DFT results

orthorhombic CsUAuSe3 (Cmcm) | DFT (r2SCAN) | total spin moment 2.00 μB/formula unit